DFT results

SCAN+rVV10 run on MnCu2Ba2O2Se2 (space group I4/mmm) (remark: doubtful: it includes the strain energy of another functional's geometry) finished: formation energy = -1.68 eV per atom
PBEsol+D3(BJ)-ATM run on GaAl3Pd2Sc3 (space group P-6) finished: formation energy = -0.82 eV per atom
rev-vdW-DF2 run on TeAsI (space group C2) finished: formation energy = -0.20 eV per atom
r²SCAN run on Cu4O9P2 (space group P-1) finished: formation energy = -1.54 eV per atom
r²SCAN run on Al3Hf2C4 (space group P63/mmc) finished: formation energy = -0.63 eV per atom
SevenNet-l3i5 (machine-learned potential) run on Rh2NiSb (space group I4/mmm) finished: formation energy = -0.26 eV per atom
r²SCAN+rVV10 run on TcAgH2Cl8 (space group P-1) finished: formation energy = -0.77 eV per atom
r²SCAN+D3(BJ) run on C5N4 (space group R3c) finished: formation energy = 0.69 eV per atom
RPA@r²SCAN run on Ta2AsP (space group Pmm2), 2/2 SL finished: formation energy = -0.82 eV per atom
r²SCAN+rVV10 run on URbH2Br8 (space group P-1) finished: formation energy = -1.15 eV per atom
r²SCAN run on GaMg4Ba5 (space group P4/mmm) finished: formation energy = -0.11 eV per atom
r²SCAN run on AlZn2PtLa (space group Imm2) finished: formation energy = -0.73 eV per atom